First-principles data

With DFT-HSE06, we obtain for cubic HgCs₂SiF₆ (#225) a computed least direct gap of 5.70 eV, a computed band gap with spin-orbit coupling of 5.46 eV and a computed least direct gap with spin-orbit coupling of 5.57 eV.
Calculations on La2AuAs2O (C2/m) with DFT-HSE06 yield a computed least direct gap of 0.37 eV, a computed band gap with spin-orbit coupling of 0.27 eV and a computed least direct gap with spin-orbit coupling of 0.40 eV.
With DFT-HSE06, we obtain for monoclinic VNiO₄ (#15) a computed least direct gap of 2.04 eV.
Calculations on orthorhombic SrI₂·H₂O (#62) with DFT-r2SCAN yield a computed least direct gap of 4.44 eV and a computed band gap with spin-orbit coupling of 4.18 eV.
Calculations on trigonal CoZn₃O₄ (#156) with DFT-HSE06 yield a computed least direct gap of 2.05 eV, a density of 5.54 g/cm³ and an energy above competing phases of 3 meV/atom.
With DFT-HSE06, we obtain for trigonal RbCsB₂Br₈ (#147) a computed least direct gap of 6.01 eV, a computed band gap with spin-orbit coupling of 5.85 eV and a computed least direct gap with spin-orbit coupling of 5.87 eV.
Calculations on SrAu2TiO4 (C2/c) with DFT-HSE06 yield a computed least direct gap of 2.76 eV, a computed band gap with spin-orbit coupling of 2.44 eV, a density of 8.16 g/cm³ and an energy above competing phases of 141 meV/atom.
Calculations on EuSbO2Cl (Cmcm) with DFT-HSE06 yield a computed least direct gap of 2.41 eV and a computed band gap with spin-orbit coupling of 2.13 eV.
With DFT-HSE06, we obtain for Rb2KGa3F12 (R-3m) a computed least direct gap of 8.04 eV and a computed band gap with spin-orbit coupling of 8.00 eV.
Calculations on rhombohedral GaSiAsS (#160) with HSE06+D3 yield a computed least direct gap of 2.19 eV, a computed band gap with spin-orbit coupling of 1.42 eV, a density of 3.99 g/cm³ and an energy above competing phases of 86 meV/atom.
With r2SCAN+rVV10, we obtain for monoclinic ZnBa₂PN (#11) a computed least direct gap of 0.97 eV.
With DFT-r2SCAN, we obtain for inverse spinel CuGa2O4 (Imma) a computed least direct gap of 1.26 eV.